First-principles data

Within r2SCAN, the Ga2O5Zn2(11-20) surface (R3m) is found to have a depth of the conduction band minimum below the vacuum level in semilocal DFT of 4.46 eV and a surface ionization potential (semilocal DFT) of 6.17 eV.